Computed values

r²SCAN+rVV10 predicts that Tl2Pu2TiS6 [C2/m] has an E above hull of 53 meV/atom, a cohesive energy of the solid of 4.70 eV per atom, a ρ of 6.53 g/cm³ and a formation energy E_f calculated with spin–orbit coupling (SOC) of -1.437 eV per atom.
r²SCAN predicts that SrAlTaO5 [C2/c, monoclinic] has an E above hull of 9 meV/atom, a cohesive energy of the solid of 6.76 eV per atom, a ρ of 5.87 g/cm³ and a formation energy E_f calculated with spin–orbit coupling (SOC) of -3.320 eV per atom.
r²SCAN+rVV10 gives Tl2AgYBr6 [P21/c] an E above hull of 21 meV/atom, a cohesive energy of the solid of 3.45 eV per atom, a ρ of 5.74 g/cm³ and a formation energy E_f calculated with spin–orbit coupling (SOC) of -1.296 eV per atom.
r²SCAN+rVV10 gives C3H11N6O3PS2 [P-1, triclinic] an E above hull of 54 meV/atom, a cohesive energy of the solid of 4.26 eV per atom and a ρ of 1.73 g/cm³.